Simulation summary

Task: estimate the r2SCAN result for Dy3CuSiSe7 in P63, hexagonal.
Answer: ion-clamped dielectric constant 8.03, lattice contribution to the static dielectric constant 8.25, real part of the refractive index 2.83, birefringence 0.062, below-bandgap Fresnel reflectance 0.229 and electronic polarizability αe 46.1 Å³ per formula unit

Task: estimate the r²SCAN+rVV10 with HSE06 band edges result for CsCl-type ThTe(100) deposited on Ruddlesden-Popper Ca3Ti2O7(100) (remark: this method failed a lab check: a barrier's change between two metals on one substrate).
Answer: Schottky barrier Φn 0.0999 eV and Schottky barrier Φp 3.93 eV

Task: estimate the r²SCAN+rVV10 result for the (100) surface of Cs2SrCdI6 in P21/c.
Answer: surface energy 0.2 J m-2

Q: What does r²SCAN+rVV10 shifted to the HSE06 gap give for Pb2Pt3O8 in C2/m, monoclinic?
A: The theoretical onset energy in excess of the band gap Eg is 0.37 eV, the threshold energy for direct absorption of 10 per micrometer is 2.48 eV, the linear absorption coefficient (direct transitions, 589 nm) is 0.00 per μm and the ideal solar conversion efficiency of a 0.5 micron thick PV cell without phonon-assisted absorption is 11.6 %.